First-principles data

* K4Ru4Zn2As5 (I4/mmm): r2SCAN+rVV10 total magnetic moment 0.00 μB per formula unit
* monoclinic Bi2 S10 Sr7 (C2): r2SCAN+rVV10 total magnetic moment 0.00 μB per formula unit
* hexagonal Ga2 Ti1 (P6/mmm): DFT (PBEsol) total magnetic moment 0.34 μB per formula unit
* calcite-type AlBO3 (R-3c): HSE06 hybrid DFT total magnetic moment 0.00 μB per formula unit
* Zn4TiW3O12 (Cm): r2SCAN meta-GGA total magnetic moment 0.00 μB per formula unit
* triclinic O48 Ru15 Y16 Zn1 (P-1): r2SCAN meta-GGA (remark: the magnetic order is undecided) total magnetic moment 14.00 μB per formula unit
* tetragonal Ba1 P2 Ru2 (I4/mmm): optB86b-vdW total magnetic moment 0.00 μB per formula unit
* triclinic Gd2 O7 Os1 (P-1): r2SCAN meta-GGA total magnetic moment 0.00 μB per formula unit
* Zr3Pd4 (R-3): r2SCAN meta-GGA total magnetic moment 0.00 μB per formula unit
* cubic Ba2 O6 Ti1 Zr1 (Fm-3m): r2SCAN+U total magnetic moment 0.00 μB per formula unit
* tetragonal Be2 Ni3 Zn2 (I4/mmm): r2SCAN meta-GGA total magnetic moment 0.00 μB per formula unit
* monoclinic Cr1 Pa1 Se4 (C2/c): r2SCAN meta-GGA total magnetic moment 3.0 μB per formula unit